Computed values

When C₂H₅NO₂ [P1] (at a pressure of 4 GPa) is calculated with HSE06+BSE, the E_b^exc of the direct-exciton ground state is 3.045 eV, the energy of the first bright exciton is 5.865 eV and the refractive index at 589 nm including excitonic effects is 1.792.
When As on P's site in B2AsP [P-4m2] (in the growth that favours it most) is calculated with r2SCAN with HSE06 band edges, the ΔH_f (E_F = E_VBM + E_g/2) is 0.03 eV.
We ran r2SCAN on CrB-type YbSi [Cmcm] and found that its atomic volume is 21.8 Å3/atom.
We ran Boltzmann equation in the hybrid HSE06 on Mg₄Zn₅V₆O₂₄ [I4̄] (temperature: 300) and found that its direction-averaged lattice thermal conductivity κ_lat at room temperature from the HSE06 phonon BTE is 1.17 W m-1 K-1, its LTC in the most thermally resistive direction at room temperature from the phonon Boltzmann equation at the HSE06 level is 0.86 W m-1 K-1, its ratio of κ_L along the most conductive direction to that along the least conductive at room temperature (Boltzmann transport, HSE06) is 1.55, its mean fractional phonon linewidth ⟨Γ/ω⟩ at room temperature from HSE06 is 6.9 % and its relative coherence contribution to the lattice thermal conductivity at room temperature (HSE06) is 73 %.
When Rh₂SnBi [Pmc2₁] is calculated with r2SCAN, the distance between the nearest rhodium and tin atoms is 2.63 Å and the distance between the nearest rhodium and bismuth atoms is 2.68 Å.
We ran r2SCAN on VCoIr₆ [P4/mmm] and found that its DOS at the Fermi level is 0.78 per eV per atom.
We ran r2SCAN on Nd₅CoTe₂ [Pbam] (remark: 4f levels left out) and found that its calculated bandgap is 0.00 eV.
We ran optB86b-vdW+U on Cd₂VO₄ [C2/m] and found that its highest spin moment of any atom is 1.035 μB.